CsDyZnS3 (Cmcm) by r2SCAN+rVV10 → mean Bader charge (Cs) 0.83 e, mean Bader charge (Dy) 1.96 e, mean Bader charge (Zn) 0.86 e, mean Bader charge (S) -1.21 e
Pa3P4 (I-43d) by r2SCAN → mean Bader charge (Pa) 1.83 e, mean Bader charge (P) -1.37 e
rhombohedral MgTi2VO6 (R3, #146) by r2SCAN+U → mean Bader charge (Mg) 1.76 e, mean Bader charge (Ti) 2.33 e, mean Bader charge (V) 1.66 e, mean Bader charge (O) -1.35 e
tetragonal Sc5Ru4In (P4/mmm, #123) by r2SCAN → mean Bader charge (Sc) 1.47 e, mean Bader charge (Ru) -1.61 e, mean Bader charge (In) -0.93 e
monoclinic La5Al2Sn5 (C2/m, #12) by r2SCAN → mean Bader charge (La) 1.35 e, mean Bader charge (Al) 0.42 e, mean Bader charge (Sn) -1.52 e
cubic Y2RuAu (Fm-3m, #225) by r2SCAN → mean Bader charge (Y) 1.63 e, mean Bader charge (Ru) -1.64 e, mean Bader charge (Au) -1.61 e
tetragonal VCo2Ni (P4/mmm, #123) by r2SCAN → mean Bader charge (V) 1.12 e, mean Bader charge (Co) -0.31 e, mean Bader charge (Ni) -0.49 e
tetragonal Sr2PtZn3Sn4 (P-4m2, #115) by r2SCAN → mean Bader charge (Sr) 1.41 e, mean Bader charge (Pt) -1.24 e, mean Bader charge (Zn) -0.15 e, mean Bader charge (Sn) -0.28 e
orthorhombic PdI2Br (Pmmn, #59) by r2SCAN+rVV10 → mean Bader charge (Pd) 0.36 e, mean Bader charge (I) -0.05 e, mean Bader charge (Br) -0.25 e
tetragonal NaGdO2 (I41/amd, #141) by r2SCAN → mean Bader charge (Na) 0.85 e, mean Bader charge (Gd) 2.08 e, mean Bader charge (O) -1.46 e
orthorhombic La3In5 (Cmcm, #63) by r2SCAN → mean Bader charge (La) 1.33 e, mean Bader charge (In) -0.80 e
tetragonal V4Co5As5 (I-4, #82) by r2SCAN → mean Bader charge (V) 1.17 e, mean Bader charge (Co) -0.40 e, mean Bader charge (As) -0.54 e
Ba2CuZn3Ga4 (P-4m2) by r2SCAN → mean Bader charge (Ba) 1.22 e, mean Bader charge (Cu) -0.35 e, mean Bader charge (Zn) -0.27 e, mean Bader charge (Ga) -0.32 e
monoclinic Sb2Se (P21/m, #11) by r2SCAN+rVV10 → mean Bader charge (Sb) 0.31 e, mean Bader charge (Se) -0.63 e
orthorhombic VCoNi14 (Amm2, #38) by r2SCAN → mean Bader charge (V) 1.11 e, mean Bader charge (Co) -0.02 e, mean Bader charge (Ni) -0.08 e
GaSbS3 (Pnma) by r2SCAN+rVV10 → mean Bader charge (Ga) 1.31 e, mean Bader charge (Sb) 1.29 e, mean Bader charge (S) -0.87 e
rhombohedral Cu2Cr3TiSe8 (R-3m, #166) by r2SCAN → mean Bader charge (Cu) 0.50 e, mean Bader charge (Cr) 1.25 e, mean Bader charge (Ti) 1.74 e, mean Bader charge (Se) -0.81 e
orthorhombic DyMnGe (Pnma, #62) by r2SCAN → mean Bader charge (Dy) 1.44 e, mean Bader charge (Mn) 0.21 e, mean Bader charge (Ge) -1.65 e
YNi2P2 (I4/mmm) by r2SCAN → mean Bader charge (Y) 1.73 e, mean Bader charge (Ni) -0.06 e, mean Bader charge (P) -0.81 e
orthorhombic Tl4SF2 (Cmcm, #63) by r2SCAN+rVV10 → mean Bader charge (Tl) 0.66 e, mean Bader charge (S) -1.01 e, mean Bader charge (F) -0.82 e
tetragonal Li2Mn2As2H (I4/mmm, #139) by r2SCAN → mean Bader charge (Li) 0.89 e, mean Bader charge (Mn) 0.77 e, mean Bader charge (As) -1.37 e, mean Bader charge (H) -0.57 e
hexagonal YPd2In (P63/mmc, #194) by r2SCAN → mean Bader charge (Y) 1.77 e, mean Bader charge (Pd) -1.02 e, mean Bader charge (In) 0.28 e
Rb2NaAlSb2 (Ibam) by r2SCAN+rVV10 → mean Bader charge (Rb) 0.73 e, mean Bader charge (Na) 0.79 e, mean Bader charge (Al) 1.60 e, mean Bader charge (Sb) -1.92 e
Mg3Rh4Ga (P4/mmm) by r2SCAN → mean Bader charge (Mg) 1.59 e, mean Bader charge (Rh) -1.31 e, mean Bader charge (Ga) 0.46 e
orthorhombic ZrZn3 (Pmmn, #59) by r2SCAN → mean Bader charge (Zr) 1.46 e, mean Bader charge (Zn) -0.49 e
orthorhombic Hf2Ni2Si3 (Cmcm, #63) by r2SCAN → mean Bader charge (Hf) 1.61 e, mean Bader charge (Ni) -0.61 e, mean Bader charge (Si) -0.66 e
tetragonal V8Al7 (P42/mnm, #136) by r2SCAN → mean Bader charge (V) 0.19 e, mean Bader charge (Al) -0.22 e
NdPt3B (P4mm) by r2SCAN → mean Bader charge (Nd) 1.77 e, mean Bader charge (Pt) -0.70 e, mean Bader charge (B) 0.33 e
YScZn4 (P6/mmm) by r2SCAN → mean Bader charge (Y) 1.69 e, mean Bader charge (Sc) 1.51 e, mean Bader charge (Zn) -0.80 e
Rb2LiTaSe4 (Fddd) by r2SCAN+rVV10 → mean Bader charge (Rb) 0.84 e, mean Bader charge (Li) 0.86 e, mean Bader charge (Ta) 1.79 e, mean Bader charge (Se) -1.08 e
KMgAlSb2 (C2/m) by r2SCAN+rVV10 → mean Bader charge (K) 0.80 e, mean Bader charge (Mg) 1.56 e, mean Bader charge (Al) 1.62 e, mean Bader charge (Sb) -1.99 e
monoclinic C11H14N2O6S (P21, #4) by r2SCAN+rVV10 → mean Bader charge (C) 0.40 e, mean Bader charge (H) 0.21 e, mean Bader charge (O) -1.29 e, mean Bader charge (N) -1.41 e, mean Bader charge (S) 3.22 e